Simulation summary

Sc$_6$MgCu$_5$ (space group No. 65); DFT-r2SCAN; CIELAB lightness 70; redness (a*) 5; CIE b* 4; CIELAB chroma C* 7